| Crystal | Symmetry | Theory | Remark | Result |
|---|---|---|---|---|
| Ti2HfIn | Cmmm | HSE06 hybrid DFT | - | conventional cell volume (Z = 2) 156.2 Å³; volume per atom 19.52 Å³ |
| AlN3ScY | No. 156 | r2SCAN meta-GGA | - | conventional cell volume 68.53 Å³; number of formula units Z 1 |
| RaTe | Fm-3m | SCAN+rVV10 | - | conventional cell volume 375.5 Å³; number of atoms in the cell 8 |
| TaV2C2 | Cmc21 | SevenNet-l3i5 (machine-learned potential) | - | conventional cell volume 214.2 Å³; number of atoms in the cell 20 |
| SrPd2Si2 | I4/mmm | DFT (PBEsol) | - | conventional cell volume (Z = 2) 181.2 Å³ |
| ordered In0.625Al0.375P0.125Sb0.875 | No. 25 | r2SCAN meta-GGA | - | conventional cell volume 506.1 Å³; number of atoms in the cell 16 |
| wurtzite CdTe | - | SCAN | - | conventional cell volume (4 atoms) 139.6 Å³ |
| MnSb2Ti5 | No. 140 | DFT (PBE) | - | conventional cell volume (32 atoms) 566.4 Å³ |
| AsGaO4 | No. 20 | r2SCAN+rVV10 | - | conventional cell volume (24 atoms) 336.5 Å³ |
| AgCaEuMg | No. 216 | r2SCAN meta-GGA | not the ground state | conventional cell volume 459.8 Å³; number of formula units Z 4; volume per atom 28.74 Å³ |
| BaAuSn | Pmmm | PET-OMat-S (machine-learned potential) | - | conventional cell volume 197.6 Å³; number of formula units Z 2 |
| CaO6V2 | No. 15 | r2SCAN meta-GGA | - | conventional cell volume (Z = 4) 575.3 Å³ |
| Mn2RbSb2 | No. 139 | r2SCAN meta-GGA | - | conventional cell volume (Z = 2) 285.7 Å³ |
| Sn5S4Te | R-3m | HSE06 hybrid DFT | - | conventional cell volume (hexagonal axes, 30 atoms) 775.4 Å³ |
| N2Zn3 | No. 194 | MACE-MPA-0 (machine-learned potential) | - | conventional cell volume (Z = 2) 120.6 Å³; volume per atom 12.06 Å³ |
| Nb4Ru5Ni | C2/m | DFT (PBEsol) | - | conventional cell volume 296.4 Å³; number of atoms in the cell 20 |
| ordered ZnTe0.5Se0.5 | No. 122 | HSE06 hybrid DFT | - | conventional cell volume 414.6 Å³; number of atoms in the cell 16 |
| Hg2S2SeTeZn2 | No. 6 | r2SCAN meta-GGA | - | conventional cell volume 204.8 Å³; number of formula units Z 1 |
| BaCoRuGe2 | I-4m2 | r2SCAN meta-GGA | - | conventional cell volume (Z = 2) 204.6 Å³; volume per atom 20.46 Å³ |
| zinc-blende AlP | No. 216 | GFN1-xTB (tight binding) | - | conventional cell volume (Z = 4) 172.0 Å³ |
| Pb3SnNb2O9 | P4/mmm | MACE-MPA-0 (machine-learned potential) | - | conventional cell volume 210.1 Å³; number of atoms in the cell 15; volume per atom 14.01 Å³ |
| AlIn3N2P2 | No. 44 | r2SCAN meta-GGA | - | conventional cell volume 611.6 Å³; number of formula units Z 4 |
| AlCoHfRu | No. 44 | HISS | - | conventional cell volume (8 atoms) 112.6 Å³ |
| LiMnO9P3 | No. 19 | r2SCAN meta-GGA | - | conventional cell volume (56 atoms) 640.1 Å³ |